We ran r2SCAN on orthorhombic LaLuO₃ (+2% biaxial strain in the (001) plane) and found that its energy relative to the unstrained cell is 8.849 meV/atom and its mean in-plane stress, positive in tension is 4.721 GPa.